First-principles data

DFT-r2SCAN predicts that tetragonal Al2GeSe (I-42d) has a low-frequency dielectric constant of 12.2.
r²SCAN+U+rVV10 and PBEsol+U predicts that MnInBr3 (Pnma) has a low-frequency dielectric constant of 21.9.
DFT-r2SCAN predicts that monoclinic Ba2Cu2ThS5 (C2/m) has a low-frequency dielectric constant of 13.9.
DFT-r2SCAN predicts that Ga4CN2O (I-42m) has a low-frequency dielectric constant of 11.4.
PBEsol+U gives monoclinic CuBOSe (Cc) (at 6 GPa) a low-frequency dielectric constant of 12.5.
DFT-r2SCAN predicts that rhombohedral CaLa2SiO6 (R-3) has a low-frequency dielectric constant of 23.9.
DFT-PBEsol predicts that rhombohedral Ir3RhP4S4 (R3) has a low-frequency dielectric constant of 18.4.
DFT-r2SCAN predicts that monoclinic Rb3CuO2 (P2_1/c) has a low-frequency dielectric constant of 8.1.
r²SCAN and r²SCAN+rVV10 predicts that chalcopyrite MgSnSb2 has a low-frequency dielectric constant of 13.6.
DFT-r2SCAN predicts that tetragonal CdZnSnSe4 (I-4) ((001) biaxial strain, ε = -1%) has a low-frequency dielectric constant of 10.4.
DFT-r2SCAN predicts that wurtz-kesterite Ag2ZnSiS4 has a low-frequency dielectric constant of 8.5.
DFT-r2SCAN predicts that orthorhombic BeCd2S3 (Cmc2_1) has a low-frequency dielectric constant of 9.0.
DFT-PBEsol gives monoclinic NaO (sodium peroxide) (C2/m) a low-frequency dielectric constant of 5.3.
PBEsol+D3(BJ) predicts that orthorhombic Na2CdCl4 (Cmmm) (in the unit cell of Na2CdBr4) has a low-frequency dielectric constant of 6.5.
DFT-PBEsol predicts that tetragonal AgCuAl2S4 (I-42m) (remark: doubtful) has a low-frequency dielectric constant of 8.7.
DFT-r2SCAN predicts that triclinic LaBN2 (P-1) has a low-frequency dielectric constant of 20.7.
DFT-r2SCAN predicts that tetragonal BaPr2ZnO5 (I4/mcm) has a low-frequency dielectric constant of 24.7.
r²SCAN+rVV10 and HSE06 predicts that monoclinic C12H6MnN2O4 (C2/c) has a low-frequency dielectric constant of 3.8.
r²SCAN and HSE06 predicts that CuSO4 (Pnma) has a low-frequency dielectric constant of 7.2. In the lab, it shows a static permittivity of 10.3 (298 K).
DFT-r2SCAN predicts that monoclinic LaNb3O9 (C2) has a low-frequency dielectric constant of 170.0.
DFT-r2SCAN gives monoclinic MgCdZn2S4 (Cm) ((001) biaxial strain, ε = +1.6%) a low-frequency dielectric constant of 8.3.
DFT-r2SCAN gives rhombohedral ordered Al0.5Ga0.5N (R3m) (+1.6% biaxial strain in (0001), no Poisson relaxation) a low-frequency dielectric constant of 9.3.
r²SCAN+D3(BJ) gives NaInO2 (I-42d) (remark: doubtful: it relaxed to a cell whose proportions differ from the given one's by over 8%) a low-frequency dielectric constant of 8.2.
PBE0 gives cubic Lu3Al5O12 (LuAG) (Ia-3d) a low-frequency dielectric constant of 11.5.